Tb2Ti2O7 [Fd-3m]
functional: r2SCAN
volume: 11.8 Å³/atom